DFT results

compound, symmetry, theory, result
L11 PtAg, -, EAM (force field), unit-cell volume (hexagonal axes) 91.87 Å³; number of formula units Z 3
Cu₄Zn₃, Immm, r2SCAN+rVV10, unit-cell volume (Z = 2) 169.9 Å³
Hf₂Te₃, R3̄, r2SCAN+rVV10, "unit-cell volume (hexagonal axes, 30 atoms) 827.1 Å³; volume per atom 27.57 Å³"
Hg4ZnS2Se3, Imm2, PBEsol, unit-cell volume 518.6 Å³; number of formula units Z 2
AgNiCuAl, P4mm, PET-OMat-S (machine-learned potential), unit-cell volume 54.06 Å³; number of atoms in the cell 4; volume per atom 13.52 Å³
Ti₆NbBi, Amm2, r2SCAN, unit-cell volume 289.3 Å³; number of atoms in the cell 16
cadmium sulphide, P6̄m2, LDA, unit-cell volume 39.61 Å³; number of atoms in the cell 2
Nb2Cu3Al, P63/mmc, PET-OMat-S (machine-learned potential), unit-cell volume 170.8 Å³; number of atoms in the cell 12
TiRhZn, P3̄m1, MACE-MPA-0 (machine-learned potential), unit-cell volume 88.17 Å³; number of atoms in the cell 6
LaYMnRh₂, Imm2, PBEsol, unit-cell volume 201.9 Å³; number of atoms in the cell 10
CaMnCl₆, R3̄, HSE06, "unit-cell volume (hexagonal axes, 24 atoms) 591.6 Å³"
PbPt₃S₄, Pmmm, LDA, unit-cell volume 163.3 Å³; number of atoms in the cell 8
Li₄Ti₄Pt₄Al₃Ga, I4mm, PET-OMAD-S (machine-learned potential), unit-cell volume 472.6 Å³; number of formula units Z 2; volume per atom 14.77 Å³
C₂₆H₃₆MnN₂O₁₄, P1̄, r2SCAN+rVV10, unit-cell volume 689.7 Å³; number of atoms in the cell 79
Bi₂Se₂Te, I4̄m2, PBEsol, unit-cell volume 354.2 Å³; number of formula units Z 2
HeMn₂F₆, C2, r2SCAN+U, unit-cell volume (18 atoms) 229.3 Å³
LaYMn2Fe2P4, C222, PBEsol, unit-cell volume (20 atoms) 288.5 Å³; volume per atom 14.42 Å³
anti-Th3P4-type Y₄Sb₃, -, r2SCAN+rVV10, unit-cell volume 776.2 Å³; number of formula units Z 4; volume per atom 27.72 Å³
NbWCN, Amm2, PBEsol, unit-cell volume (16 atoms) 168.0 Å³
Sn₂Se₃S, Cm, PBE+D3(BJ), unit-cell volume (12 atoms) 298.1 Å³; volume per atom 24.84 Å³
CuSe3Br, Pmna, vdW-DF3-opt2, unit-cell volume 492.6 Å³; number of formula units Z 4
InSnBi, F4̄3m, OFR2, unit-cell volume 376.2 Å³; number of formula units Z 4; volume per atom 31.35 Å³
cubic perovskite FeBiO₃, -, r2SCAN, unit-cell volume 57.78 Å³; number of formula units Z 1
TiTaMo₃, Fmm2, PBEsol, unit-cell volume (Z = 4) 315.7 Å³